DFT results

VMo₂O₆ (P4₂/mnm) | r2SCAN+U | magnetization M 0.6 μB per atom
Ti₃Si (P4₂/n) | r2SCAN meta-GGA | magnetization M 0.0 μB per atom
Fe₇Ir (Im-3m) | r2SCAN meta-GGA | magnetization M 2.5 μB per atom
Ba₃Sn₂O₆ (R3c) | HSE06 hybrid DFT | magnetization M 0.0 μB per atom
HgMn(SeCN)₄ (I-4) | r2SCAN meta-GGA | magnetization M 0.0 μB per atom
VOCl (vanadium oxymonochloride), 2D sheet | DFT-LDA | magnetization M 0.7 μB per atom
PdRuMoO₆ (P1) | r2SCAN meta-GGA (remark: the magnetic order is undecided) | magnetization M 0.1 μB per atom
ordered TiPdGa₀.₅Al₀.₅ (P-6m2) | r2SCAN meta-GGA | magnetization M 0.0 μB per atom